Q: What does PBE+D3(BJ) give for TaNb3Se8 (tantalum niobium selenide) (space group P2/m, monoclinic)?
A: The unit-cell volume is 255.8 Å³, the number of formula units Z is 1 and the volume per atom is 21.32 Å³.

Task: estimate the DFT-r2SCAN result for ordered Ta0.5Nb0.5CrC (space group P3m1, trigonal).
Answer: unit-cell volume 71.20 Å³ and number of atoms in the cell 6

Q: What does PET-OMat-S (machine-learned potential) give for Zr2SnPtS8 (zirconium tin platinum sulfide) (space group C2/c, monoclinic)?
A: The unit-cell volume is 1110 Å³ and the number of formula units Z is 4.

Q: What does r2SCAN+rVV10 give for HfTe (hafnium telluride) (space group R-3m, rhombohedral)?
A: The unit-cell volume (hexagonal axes) is 337.8 Å³ and the number of formula units Z is 6.